First-principles data

Calculations on Rb4Li4TeSe3 (space group I4mm) with PET-OMat-S (machine-learned potential) yield a shear modulus (Hill average) of 12.34 GPa, a Young's modulus (Hill average) of 30.54 GPa, a highest zone-centre vibration of the computed cell of 341.9 cm⁻¹, an energy of mixing from RbLiTe and RbLiSe in the P4/nmm structure of 8.778 meV/atom, a Poisson's ratio (Hill average) of 0.238 and a longitudinal speed of sound in a polycrystal of 3.186 km/s.
Calculations on YbY2Te3 (space group P-3m1) with r2SCAN+rVV10 yield a volume of 29.2 Å³ per atom.
Calculations on Cs2In2(Te4O10)(TeO3)2 (space group P-1) with r2SCAN yield a field gradient Vzz (Cs) of 5.52 ×10²¹ V/m², a field gradient's asymmetry (Cs) of 1, a quadrupole coupling size (Cs) of 0.458 MHz and a highest NQR line (Cs) of 0.088 MHz.
With r2SCAN, we obtain for ZrIrSn (space group F-43m) an interband ε2 (0.5 eV) of 25, an interband ε2 (0.75 eV) of 7.9, an interband ε2 (1 eV) of 3.7, an interband ε2 (1.25 eV) of 2.8, an interband ε2 (1.5 eV) of 2.9 and an interband ε2 (2 eV) of 2.6.
Calculations on Mg2AgAu2 (space group P4/mbm) with r2SCAN yield a permittivity at 633 nm (ε1) of -23 and a permittivity at 633 nm (ε2) of 11.
With r2SCAN, we obtain for KIn(SeO3)2 (space group Pnma) an electrons per atom (filled shells, K 3p) of 6.0, a band centre from the valence band top (filled shells, K 3p) of -11.02 eV, an electrons per atom (filled shells, In 5s) of 0.5, a band centre from the valence band top (filled shells, In 5s) of -5.67 eV, an electrons per atom (filled shells, In 5p) of 0.8 and a band centre from the valence band top (filled shells, In 5p) of -4.14 eV.
With r2SCAN, we obtain for CaScNi2Ga (space group Imm2) a resistivity times mean free path along worst axis of 24.8 ×10⁻¹⁶ Ω m².
With mBEEF, we obtain for MgHf2Ti (space group P4/mmm) a calculated band gap of 0.00 eV.
Calculations on ZnInON (space group Pmc21) with r2SCAN yield a nearest neighbours (Zn–N) of 1.97 Å, a nearest neighbours (In–N) of 2.09 Å and a nearest neighbours (Zn–O) of 2.11 Å.
With r2SCAN+rVV10, we obtain for Rb2CrBr4 (space group I4/mmm) an energy of formation of -1.77 eV per atom.
With r2SCAN+U, we obtain for MnIn2SnO6 (space group R-3) a bulk modulus of 116 GPa.
With r2SCAN, we obtain for NbPd6Pt2 (space group C2/m) a calculated band gap of 0.00 eV.
With r2SCAN+rVV10, we obtain for Nb2SiSe4 (space group P21/c) an electron mass within layers of 0.41 m_e, an electron density of states mass of 1.0 m_e, an effective density of conduction states at 300 K of 2.6e+19 per cm³, a distance to the next conduction band of 0.04 eV, a hole mass of 0.85 m_e and a hole mass within layers of 0.62 m_e.
With MACE-MPA-0 (machine-learned potential), we obtain for BaSr4Ca8 (space group C2/m) a volume of 47.5 Å³ per atom.
With r2SCAN, we obtain for In4SnTe4 (space group Pa-3) a hole mass (harmonic mean over directions) of 0.274 m_e.
Calculations on HfGaGe (space group Cmcm) with r2SCAN yield a net moment of 0.00 μB per atom.